Ga4V2O9 (P-3c1) by hybrid DFT (HSE06) -> formation enthalpy -2.19 eV/atom
RbPuIrO6 (C2/m) by r2SCAN+U -> Js 0.060 T, Fermi-level spin polarization 20 %
Rb4NpSe5 (I4) by r2SCAN+rVV10 -> Js 0.032 T, Fermi-level spin polarization 100 %
FeNi3 (P63/mmc) by DFT (r2SCAN) (remark: metallic, and in good metals electrons carry most of the heat) -> bulk modulus divided by modulus of rigidity 2.16, longitudinal sound velocity 6.21 km/s, transverse wave speed cT 3.32 km/s, mean sound speed 3.71 km/s, Debye temperature TD 499 K, lower limit of lattice thermal conductivity 1.5 W/m-K; vs lab value: FeNi3 (phase not stated): Debye temperature 400 K (calorimetric, approximate value, specific heat)
ZrNb2Si2C5 (P3m1), P3m1 order with 30% unlike pairs by PET-OMat-S (machine-learned potential) -> second-order elastic constant C44 22.26 GPa, highest Γ-point phonon frequency of the simulation cell 837.2 cm-1, energy relative to the P3m1 ordering with 20% unlike pairs 18.10 meV per atom, Hill-averaged Poisson ratio 0.365, polycrystalline longitudinal sound velocity 6.971 km/s, aggregate shear-wave velocity VS 3.211 km/s
SrNdCrO4 (I4mm) by hybrid DFT (HSE06) (remark: 4f moments left out) -> total magnetic moment per atom 0.00 μ_B/atom
C26H32Cl2MnN4O2 (P-1) by r2SCAN+rVV10 shifted to the HSE06 gap -> real part of the refractive index at 589 nm with the electric field 29° off the b axis 1.73, n at 589 nm along the indicatrix axis 15° from the crystallographic c axis 1.80, refractive index at 589 nm in a direction 44° from the a axis 1.90
Y5CoBi2 (Pnma) by r2SCAN+rVV10 -> density 7.00 g/cc
AlSb(001)–ScSi interface by r2SCAN with HSE06 band edges (remark: this method failed a lab check: a barrier's change between two contacts on one III–V crystal; this method failed a lab check: a barrier's change between two nitrides or other such compounds on Si or Ge) -> φBn 0.728 eV, φBp 0.843 eV
Li2VBr2Cl2 (Cmmm) by r2SCAN+U -> E_hull 10 meV per atom, density 3.30 g/cc
SiTe (R3m) by HSE06+D3 -> total magnetic moment per atom 0.00 μ_B/atom
LaInO3 (P63cm) by DFT (r2SCAN) -> specific heat at constant volume at 298 K 0.344 J g⁻¹ K⁻¹
CdInSnCl5 (C2/c) by r2SCAN+rVV10 -> Vzz at the Cd nucleus -4.99 ×10²¹ V/m², quadrupole asymmetry parameter for cadmium 0.15, Vzz at the In nucleus 6.40 ×10²¹ V/m², quadrupole asymmetry parameter for indium 0.38, In quadrupolar coupling constant CQ (absolute value) 119 MHz, highest-frequency In NQR line 19.7 MHz
MnIn16Ga18SiAs36 (Pm) by r2SCAN+rVV10 -> formation enthalpy -0.36 eV/atom
ZnIn0.5Al1.5Te4 (I-4), random alloy by hybrid DFT (HSE06) -> calculated band gap Eg 2.16 eV
cristobalite-like GeSe2 (I-42d), at 300 K by r2SCAN+rVV10 -> phononic part of the thermal conductivity for heat flow along the crystallographic a axis 3.0 W/m-K, lattice thermal conductivity κl in the b direction 3.0 W/m-K, LTC along the c-axis 4.7 W/m-K